Computed values

WPbO4 (space group P213)
functional: PET-OMat-S (machine-learned potential)
modulus of rigidity (Hill average): 17.37 GPa
Hill Young's modulus EH: 42.80 GPa
C11: 51.93 GPa
C12: 13.97 GPa
C44: 16.37 GPa
ν_VRH: 0.232

BaCdSbF (space group P4/nmm)
functional: r2SCAN+rVV10
average phonon frequency of the Ba atoms: 91 cm-1
average phonon frequency of the Cd atoms: 90 cm-1
average phonon frequency of the Sb atoms: 106 cm-1
average phonon frequency of the F atoms: 210 cm-1

6H hexagonal perovskite Ba3Cr2MoO9
functional: r2SCAN+U
one-dimensional r.m.s. amplitude of vibration of barium atoms at 298 K: 0.075 angstrom
one-dimensional r.m.s. amplitude of vibration of chromium atoms at 298 K: 0.057 angstrom
one-dimensional r.m.s. amplitude of vibration of molybdenum atoms at 298 K: 0.052 angstrom
one-dimensional r.m.s. amplitude of vibration of oxygen atoms at 298 K: 0.077 angstrom

MoCu2Al (space group P4/mmm)
functional: r2SCAN
DOS near EF (about ±0.2 eV): 0.486 states/eV per atom
avg. Fermi velocity vF: 3.754 10⁵ m/s
direction-averaged ωp: 4.088 eV
intraband plasma frequency ωp (E ∥ ab): 4.124 eV
Drude ħω_p (c-axis component): 4.016 eV
orientation-averaged ρλ product: 13.12 10⁻¹⁶ Ω m²

BaPt4As6 (space group C2/c)
functional: r2SCAN
elastic modulus c44: 41.9 GPa
elastic modulus c55: 48.4 GPa
elastic modulus c66: 93.4 GPa
elastic modulus c15: 3.3 GPa
elastic modulus c25: -2.1 GPa
elastic modulus c35: -6.5 GPa

TiPd2 (space group I4/mmm), -3% uniaxial strain along [001]
functional: SOGGA11
softest optical mode frequency at q = 0 (negative if unstable): 126.7 cm-1

Sr3W2O9 (space group C2/c)
functional: r2SCAN
electron Fröhlich coupling constant: 3.72
polaron binding energy for electrons: 227 meV
electron effective mass including polaronic renormalisation: 2.9 m_e
Fröhlich polaron coupling constant for holes: 6.64
average longitudinal optical (LO) phonon energy: 58 meV

CsAu3S2 (space group P-3m1)
functional: r2SCAN+rVV10
5p-projected electron count per Cs site in the occupied bands: 6.0
occupied Cs 5p band center relative to the valence band maximum: -8.45 eV
5d-projected electron count per Au site in the occupied bands: 9.6
occupied Au 5d band center relative to the valence band maximum: -3.36 eV
3p-projected electron count per S site in the occupied bands: 4.7
occupied S 3p band center relative to the valence band maximum: -3.47 eV